Cs$_3$La$_2$PuTe$_6$ (No. 12)
functional: r2SCAN+rVV10
closest Pu–Te contact distance: 3.17 angstrom
closest La–Te contact distance: 3.24 angstrom
closest Cs–Te contact distance: 3.80 angstrom

AsCaTi (No. 129)
functional: r2SCAN
⟨V$_{Bader}$⟩(Ca): 14.5 Å³
⟨V$_{Bader}$⟩(Ti): 15.0 Å³
⟨V$_{Bader}$⟩(As): 33.8 Å³

CaAl2SiO6 (Cc)
functional: r2SCAN
longitudinal piezoelectric e constant maximised over direction: 0.39 C m⁻²
maximum longitudinal piezoelectric coefficient d$_{33}$*: 1.7 pC/N
largest piezoelectric shear constant d: 3.6 pC/N
hydrostatic piezoelectric strain coefficient (magnitude): 2.4 pC/N
longitudinal g$_{max}$: 20.7 mV m/N
maximum thickness-mode electromechanical coupling coefficient k_t²: 0.8 %

O$_3$PY$_3$ (No. 2), neutral point defect $\mathrm{v_{O}}$ (site 3 of 3), 28-site supercell, all Δμ = 0 relative to the elemental phases
functional: r2SCAN
formation energy: 6.96 eV

Ga$_3$NiTi$_2$ (No. 25)
functional: r2SCAN
remark: metallic, and in good metals electrons carry most of the heat
Pugh ratio (K/G): 1.79
longitudinal speed of sound: 5.88 km s⁻¹
transverse speed of sound: 3.33 km s⁻¹
mean sound speed: 3.70 km s⁻¹
θ$_{Debye}$: 451 K
κ$_{min}$: 1.2 W/mK

In3GaAl2Sb6 (Pmm2)
functional: PBEsol
remark: without LO-TO splitting
highest phonon wavenumber at q = 0 (without LO–TO splitting): 302 1/cm

C36 ScFe2 (P63/mmc)
functional: r2SCAN
lattice vibrational free energy at 50 K: 38 meV/atom
lattice vibrational free energy at 100 K: 36 meV/atom
lattice vibrational free energy at 200 K: 23 meV/atom
lattice vibrational free energy at 298 K: -1 meV/atom
lattice vibrational free energy at 600 K: -114 meV/atom
lattice vibrational free energy at 1000 K: -325 meV/atom

InSb (110) [F$\bar{4}$3m]/Sm$_2$O$_2$Se (01$\bar{1}$1) [P$\bar{3}$m1]
functional: r2SCAN+rVV10 with HSE06 band edges
remark: 4f levels left out
valence-band edge of InSb above that of Sm$_2$O$_2$Se: 1.36 eV
conduction-band edge of InSb above that of Sm$_2$O$_2$Se: -1.52 eV

Nb$_5$Si$_3$ (No. 69), vanadium incorporated on the silicon sublattice (10-fold site), site fraction 1/12
functional: MACE-MPA-0 (machine-learned potential)
substitution energy E$_{sub}$: 2.75 eV

Fm-3m Au(111) on F-43m ZnTe(110)
functional: r2SCAN+rVV10
minimum atom–atom distance between film and substrate: 2.60 angstrom
interfacial dipole: 0.742 eV

KGeSb (R3m)
functional: HSE06
calculated energy band gap: 0.86 eV

InMg$_8$ (No. 139)
functional: r2SCAN
remark: metallic, and in good metals electrons carry most of the heat
Pugh ratio (K/G): 1.75
longitudinal speed of sound: 5.38 km s⁻¹
transverse speed of sound: 3.06 km s⁻¹
mean sound speed: 3.41 km s⁻¹
θ$_{Debye}$: 359 K
κ$_{min}$: 0.80 W/mK

Ag$_3$GaI$_4$ (No. 1)
functional: r2SCAN+rVV10
mean atomic volume: 32.4 Å^3/atom

Na$_2$PdSe$_2$ (No. 36)
functional: r2SCAN
powder d$_{eff}$: 37.6 pm/V
d$_{max}$ for E(2ω) ∥ E(ω): 67.7 pm/V
Miller's delta: 0.153 pm/V

monoclinic Cu$_2$GeS$_3$, -1% (100) biaxial strain
functional: PBEsol
E$_{strain}$: 2.071 meV/atom
mean in-plane stress σ$_∥$ (positive = tensile): -1.715 GPa

CNZr$_4$ (No. 109)
functional: r2SCAN
unscreened Drude plasma energy: 3.32 eV
smallest principal value of unscreened ħω_p: 3.24 eV
position of the lowest plasmon resonance: 17.36 eV
solar absorptance at zero transmittance: 51 %
visible light transmittance of a 10 nm film: 35 %
hyperbolic bandwidth: 0.00 eV

Cu$_2$(CH$_4$N$_2$S)(CN)$_2$ (No. 4)
functional: r2SCAN shifted to the HSE06 gap
refractive index n for 589 nm light polarised nearly normal to the b–c plane: 1.80
refractive index along the b axis at 589 nm: 2.07
n(589 nm) at 3° from c: 2.11

alpha-quartz O$_2$Si, nearest-neighbor $\mathrm{Cu_{i}}$–$\mathrm{S_{O}}$ pair
functional: HSE06
remark: S_O–Cu_i(+2) is lower with its parts further apart
trap level E$_t$ − E$_v$ (+1/+2): 1.31 eV
trap depth E$_c$ − E$_t$ (+1/+2): 6.47 eV

As$_4$La$_2$Ni$_3$ (No. 115)
functional: r2SCAN
mean atomic volume: 18.6 Å^3/atom

Fe$_5$Ga$_3$Ge$_2$ (No. 63)
functional: PBEsol+DMFT at 600 K with a fixed double counting
DMFT magnetic-ion character of the band-edge states (lesser of the two edge values, 0 if there is no gap or a broad band defines it): 0.00 %
DMFT average long-lived local moment per Fe atom: 1.27 Bohr magnetons

wurtzite ZnO (P63mc), Cl on O's site next to Cu on Zn's site
functional: HSE06
E$_{bind}$ for ($\mathrm{Cl_{O}}$–$\mathrm{Cu_{Zn}}$)$^{•}$ formed from $\mathrm{Cl_{O}}^{•}$ + $\mathrm{Cu_{Zn}}^{×}$ (isolated defects minus complex): 0.34 eV
E$_{bind}$ for ($\mathrm{Cl_{O}}$–$\mathrm{Cu_{Zn}}$)$^{×}$ formed from $\mathrm{Cl_{O}}^{•}$ + $\mathrm{Cu_{Zn}}^{×}$ + e⁻ (isolated defects minus complex): 0.81 eV

Ca$_3$N$_2$ (No. 12)
functional: r2SCAN
Pugh ratio (K/G): 2.15
longitudinal speed of sound: 6.50 km s⁻¹
transverse speed of sound: 3.49 km s⁻¹
mean sound speed: 3.89 km s⁻¹
θ$_{Debye}$: 450 K
κ$_{min}$: 1.1 W/mK

GdInSe$_3$Zn (No. 63)
functional: r2SCAN+rVV10
maximum spin moment within an atomic sphere: 6.98 Bohr magnetons
relative energy of the lowest-lying non-altermagnetic spin structure (lowest altermagnet taken as zero): -1.0 meV per magnetic atom

Ba$_3$O$_6$Sc$_2$ (No. 139), at T = 600 K
functional: r2SCAN
third-order anharmonic force in classically sampled thermal configurations as a percent of the harmonic force: 21
four-phonon scattering as a percentage of all scattering of heat-carrying phonons: 17
wave-like tunneling share of κ$_L$ in percent: 20